Simulation summary

Compound; Space group; System; Method; Result
Fe6Al5; C2/m; -; DFT-r2SCAN; volume 13 Å^3/atom
SrPt; Fm-3m; -; DFT-r2SCAN; volume 29 Å^3/atom
Al51Ca4Cr7; P-3m1; -; DFT-r2SCAN; "nearest-neighbour bond length d(Cr–Al) 2.41 Å; NN Al–Al separation 2.64 Å; nearest-neighbour bond length d(Ca–Al) 3.13 Å"
LiInW2O8; C2/c; -; DFT-r2SCAN; "W rms displacement from equilibrium along a, ⟨u_a²⟩^(1/2), at 298 K 0.071 Å; rms displacement of W along the b axis at 298 K 0.070 Å; rms displacement of W along c at 298 K 0.061 Å; O rms displacement from equilibrium along a, ⟨u_a²⟩^(1/2), at 298 K 0.084 Å; rms displacement of O along the b axis at 298 K 0.090 Å; rms displacement of O along c at 298 K 0.084 Å"
Cl6H5O2Sb; C2/c; -; r2SCAN+rVV10; "occupation n_5s per Sb atom 1.3; centre of gravity of the occupied Sb 5s states with respect to the top of the valence band -10.14 eV; occupation n_5p per Sb atom 1.4; centre of gravity of the occupied Sb 5p states with respect to the top of the valence band -3.94 eV; occupation n_2p per O atom 4.9; centre of gravity of the occupied O 2p states with respect to the top of the valence band -5.15 eV"
Co6FeGa5; Cmmm; -; DFT-r2SCAN; "axial strain εa (%) at a volume strain of 1% 0.34; per cent change in b-axis length for a unit-cell volume change of 1 per cent 0.35; percentage change in lattice constant c for a volume change of 1% 0.30"
Chevrel-phase Mo3S4; -; -; DFT-r2SCAN; formation enthalpy -0.8 eV per atom
B3F3O3; R-3c; -; r2SCAN+rVV10; volume 12 Å^3/atom
Zn2SnGeN4; I-4; (110) surface, ending in ZnGeN2 over N, from the bulk band edges; DFT-r2SCAN; surface electron affinity 5.0 eV
CoCuNi2; R3m; -; DFT-r2SCAN; "magnetization 0.87 T; spin polarization P at the Fermi energy -64 %"
Ta3S5; P1; -; DFT-r2SCAN; "occupation n_5d per Ta atom 4.0; occupation n_3p per S atom 4.4; centroid of the occupied S 3p PDOS (EF = 0) -4.79 eV"
SnTi6W; Amm2; -; DFT-r2SCAN; "C44 77.8 GPa; C55 32.9 GPa; C66 66.1 GPa"